Simulation summary

Be2Zr2Te (P-6m2, #187) by r2SCAN -> heat of formation -0.56 eV per atom
Hf3Co2Si4 (C2/m, #12) by LDA (remark: doubtful: it includes the strain energy of another functional's geometry) -> heat of formation -0.85 eV per atom
AlNaH4 (Cmcm, #63) by r2SCAN -> heat of formation -0.19 eV per atom [observed: AlNaH4 (I41/a): formation enthalpy -115.5 kJ/mol (298 K)]
CaSeO3 (P21/c, #14) by r2SCAN -> heat of formation -2.04 eV per atom